Calculations on MnIr2Ga (Fm-3m) with PBEsol+SOC (remark: other calculations of this phase find no net moment) yield a total spin moment per formula unit of 3.99 μB. Calculations on CsCl-type FeCo with PBE yield a net moment of 4.53 μB/formula unit. With r²SCAN+rVV10, we obtain for CsMo2O6 (R3m, no. 160) (remark: the magnetic order is undecided) a magnetic moment of 0.00 μB/formula unit. Calculations on KBaP7 (P21/m, no. 11) with r²SCAN+rVV10 yield a magnetic moment of 0.00 μB per formula unit. Calculations on Sc2Mn2FeCo3C2 (Fmmm, no. 69) with HSE12 (remark: another spin order may be lower) yield a magnetic moment per formula unit of 13.11 μB. With r²SCAN+U+rVV10, we obtain for CuMn2Cl6 (C2/m) a magnetic moment per formula unit of 9.0 μB. Calculations on RbLiPuS3 (P21/m, no. 11) with r²SCAN+rVV10 yield a magnetic moment of 4.00 μB/formula unit. Calculations on GdCoNi8Si2 (I41/amd, no. 141) with PBE+U (remark: another spin order may be lower) yield a net magnetic moment of 6.1 μB per formula unit.